1. Al7N8Sc [Cm], Tm substituting for Sc (Tm(Sc)), in the growth that favours it most: r²SCAN with HSE06 band edges formation energy with Fermi level at valence band top (charge +1) -0.03 eV, formation energy with Fermi level at valence band top (charge 0) 0.69 eV, formation energy with Fermi level at valence band top (charge -1) 6.30 eV, formation energy with Fermi level at valence band top (charge -2) 12.11 eV
2. wolframite indium tantalate, H in an interstitial position (H(i)), in the growth that favours it most: r²SCAN with HSE06 band edges formation energy with Fermi level at valence band top (charge +1) -2.34 eV, formation energy with Fermi level at valence band top (charge 0) 2.23 eV, formation energy with Fermi level at valence band top (charge -1) 7.19 eV
3. MgCdTe2 [I-42d], Mg on Cd's site, in the growth that favours it most: r²SCAN+rVV10 with HSE06 band edges formation energy with Fermi level at valence band top (charge +2) 0.97 eV, formation energy with Fermi level at valence band top (charge 0) -0.01 eV
4. Au2O7Se2 [Pba2], Cu in an interstitial position (Cu(i)), in equilibrium with the phases into which the crystal would decompose: r²SCAN+rVV10 with HSE06 band edges (remark: further charges may be stable) formation energy with Fermi level at valence band top (charge +2) -0.59 eV
5. Hg3MgSe4 [P-43m], Hg-on-Mg antisite (Hg(Mg)), in the growth that favours it most: r²SCAN+rVV10 with HSE06 band edges formation energy with Fermi level at valence band top (charge +2) 0.17 eV, formation energy with Fermi level at valence band top (charge 0) -0.07 eV
6. Mg2HgSe3 [Cc], Li on Hg's site, in the growth that favours it most: r²SCAN+rVV10 with HSE06 band edges (remark: further charges may be stable) formation energy with Fermi level at valence band top (charge +1) 1.38 eV, formation energy with Fermi level at valence band top (charge 0) 0.94 eV, formation energy with Fermi level at valence band top (charge -1) 1.46 eV
7. CCdTS [Pmn2_1], Sn-on-Cu antisite (Sn(Cu)), in the growth that favours it most: r²SCAN with HSE06 band edges (remark: further charges may be stable) formation energy with Fermi level at valence band top (charge +3) 0.83 eV, formation energy with Fermi level at valence band top (charge +2) 0.79 eV, formation energy with Fermi level at valence band top (charge +1) 0.93 eV, formation energy with Fermi level at valence band top (charge 0) 2.05 eV
8. Cu2HgO4 [I41/a], C on O's site, in equilibrium with the phases into which the crystal would decompose: r²SCAN with HSE06 band edges (remark: further charges may be stable) formation energy with Fermi level at valence band top (charge +2) 5.80 eV, formation energy with Fermi level at valence band top (charge +1) 6.51 eV
9. beryllium hypophosphite [P4_12_12], H interstitial (H(i)), in equilibrium with the phases into which the crystal would decompose: r²SCAN+rVV10 with HSE06 band edges formation energy with Fermi level at valence band top (charge +1) -2.19 eV, formation energy with Fermi level at valence band top (charge 0) 1.91 eV, formation energy with Fermi level at valence band top (charge -1) 6.26 eV
10. F6Rb2Th [P-62m], Th-on-Rb antisite (Th(Rb)), in the growth that favours it most: r²SCAN with HSE06 band edges formation energy with Fermi level at valence band top (charge +3) -19.05 eV, formation energy with Fermi level at valence band top (charge +2) -11.83 eV, formation energy with Fermi level at valence band top (charge 0) 3.83 eV, formation energy with Fermi level at valence band top (charge -1) 12.07 eV
11. chalcopyrite zinc silicon phosphide, P vacancy defect (Vac(P)), in the growth that favours it most: r²SCAN with HSE06 band edges formation energy with Fermi level at valence band top (charge +3) 1.76 eV, formation energy with Fermi level at valence band top (charge +2) 1.67 eV, formation energy with Fermi level at valence band top (charge +1) 1.56 eV, formation energy with Fermi level at valence band top (charge 0) 2.52 eV, formation energy with Fermi level at valence band top (charge -1) 3.80 eV, formation energy with Fermi level at valence band top (charge -2) 5.91 eV
12. bismuth thiophosphate [Ibca], S interstitial (S(i)), in the growth that favours it most: r²SCAN+rVV10 with HSE06 band edges formation energy with Fermi level at valence band top (charge +2) -1.52 eV, formation energy with Fermi level at valence band top (charge +1) 0.06 eV, formation energy with Fermi level at valence band top (charge 0) 0.95 eV, formation energy with Fermi level at valence band top (charge -1) 3.93 eV, formation energy with Fermi level at valence band top (charge -2) 5.17 eV